Ba5Si2Te [I4/mcm] by DFT-r2SCAN → calculated band gap 0.00 eV
Li3YCo2Zr2N6 [Cm] by DFT-r2SCAN → lead of the best altermagnetic order over the best other -8.1 meV per magnetic atom
Sb4Se3SI4 [Pm] by r2SCAN+rVV10 → field gradient Vzz (S) -7.61 ×10²¹ V/m², field gradient's asymmetry (S) 0.82, quadrupole coupling size (S) 12.8 MHz, highest NQR line (S) 7.06 MHz
C8H9F8N4NiP [C2/c] by r2SCAN+rVV10 → electron mass (along b) 4.0 m_e, electron mass (at 6° from [101]) 26 m_e